r2SCAN predicts that Co0.51Fe0.31B0.18 glass (remark: a learned potential made the glass) has a density of 8.012 g/cm³, a mean coordination of 12.335, a mean bond length of 2.445 Å and a formation energy of 0.011 eV/atom.